First-principles data

Ag2In2Se3S (space group Pm) by hybrid DFT (HSE06) => unit cell volume 222.6 Å³, number of formula units Z 1
Cu1 Fe2 Hf2 (space group #15) by DFT (r2SCAN) => unit cell volume (Z = 4) 300.4 Å³
As4 Be1 Mg1 Sn2 (space group #82) by r2SCAN+D3(BJ) => unit cell volume 390.6 Å³, number of formula units Z 2
Al1 Ga3 N4 (space group #8) by PET-OMAD-S (machine-learned potential) => unit cell volume 178.4 Å³, number of formula units Z 2